r2SCAN+rVV10 gives Na3CeSb2Te6 (C2/m) a cell volume (Z = 2) of 767.3 Å³.
rigid-ion Morse (force field) predicts that Sn₃GeO₈ (No. 65) has a cell volume of 270.7 Å³ and a number of formula units Z of 2.
DFT-LDA predicts that MgCaSe₂ (No. 160) has a cell volume (hexagonal axes) of 266.9 Å³ and a number of formula units Z of 3.
MACE-MPA-0 (machine-learned potential) predicts that CuYOS (No. 166) has a cell volume (hexagonal axes, 24 atoms) of 380.5 Å³.
DFT (PBEsol) predicts that K5Pd7Sc5Te19 (P3m1) has a cell volume of 979.9 Å³ and a number of atoms in the cell of 36.
r2SCAN meta-GGA gives Sc2MnRu3 (P63/mmc) a cell volume of 192.6 Å³ and a number of atoms in the cell of 12.
r2SCAN+D4 gives BiPS₄ (No. 73) a cell volume of 2303 Å³ and a number of formula units Z of 16.
HSE06 hybrid DFT gives Ga₄Al₂InP₄Sb₃ (No. 8) a cell volume (Z = 2) of 684.4 Å³.
SevenNet-0 (machine-learned potential) gives Ru₇Co₂Rh₃ (No. 189) a cell volume (Z = 1) of 163.5 Å³.
r2SCAN meta-GGA predicts that Zn₂Co₂Ca (No. 139) has a cell volume of 166.1 Å³ and a number of formula units Z of 2.
r2SCAN meta-GGA gives LuKTe₂ (No. 166) a cell volume (hexagonal axes, 12 atoms) of 413.4 Å³.
DFT (PBEsol) predicts that Zn₃Rh₂Ca₄ (No. 12) has a cell volume of 407.5 Å³ and a number of formula units Z of 2.
DFT (PBE) predicts that In5P3As2 (R3m) has a cell volume (hexagonal axes) of 829.2 Å³, a number of formula units Z of 3 and a volume per atom of 27.64 Å³.
r2SCAN+D3(BJ) gives InSiTe3 (R-3) a cell volume (hexagonal axes) of 938.4 Å³ and a number of formula units Z of 6.
SevenNet-l3i5 (machine-learned potential) gives PtMnTe₂ (No. 164) a cell volume of 90.09 Å³, a number of formula units Z of 1 and a volume per atom of 22.52 Å³.
PET-OMAD-S (machine-learned potential) predicts that AlP (No. 187) has a cell volume (Z = 1) of 33.04 Å³ and a volume per atom of 16.52 Å³.
r2SCAN meta-GGA predicts that Bi₂Ni₂LaBa (No. 164) has a cell volume (6 atoms) of 164.4 Å³ and a volume per atom of 27.40 Å³.
r2SCAN+rVV10 predicts that AlNbBr8 (Cmcm) has a cell volume of 1264 Å³ and a number of atoms in the cell of 40.
r2SCAN meta-GGA predicts that Au₄NaCs₃ (No. 221) has a cell volume of 350.4 Å³, a number of formula units Z of 1 and a volume per atom of 43.80 Å³.
SCAN predicts that PbSnSe2 (P4/mmm) has a cell volume of 112.7 Å³ and a number of atoms in the cell of 4.
HSEsol predicts that Co3Pd (Pmmn) has a cell volume (8 atoms) of 99.75 Å³.
r2SCAN meta-GGA gives Mo₄Na₃K₅O₁₆ (No. 1) a cell volume of 462.0 Å³ and a number of formula units Z of 1.
HSE06 hybrid DFT gives Al₆P₂AsSb₃ (No. 156) a cell volume of 301.3 Å³ and a number of formula units Z of 1.
r2SCAN+rVV10 gives Y₂PoS₂ (No. 164) a cell volume of 135.4 Å³, a number of formula units Z of 1 and a volume per atom of 27.09 Å³.
DFT (PBEsol) gives Al₂In₂PSb₃ (No. 160) a cell volume (hexagonal axes) of 705.5 Å³ and a number of formula units Z of 3.
DFT (PBEsol) gives Ti2NbGeC (Cmcm) a cell volume of 276.2 Å³, a number of atoms in the cell of 20 and a volume per atom of 13.81 Å³.
MACE-MPA-0 (machine-learned potential) predicts that ZrGe₂ (No. 63) has a cell volume (Z = 4) of 218.6 Å³ and a volume per atom of 18.22 Å³.
r2SCAN meta-GGA gives Hf3ZrSe8 (Pmmm) a cell volume of 279.3 Å³ and a number of atoms in the cell of 12.
PET-MAD-S 1.6 (machine-learned potential) predicts that Nb₃Hf₄C₇ (No. 12) has a cell volume (Z = 2) of 331.5 Å³ and a volume per atom of 11.84 Å³.
PET-OMAD-S (machine-learned potential) predicts that Sn₅Ag₉ (No. 156) has a cell volume (14 atoms) of 281.2 Å³.
HSE06 hybrid DFT predicts that AuNaRb₂O (No. 123) has a cell volume (5 atoms) of 146.9 Å³.
DFT (PBEsol) gives In₂Au₃Sb (No. 63) a cell volume (Z = 4) of 534.3 Å³ and a volume per atom of 22.26 Å³.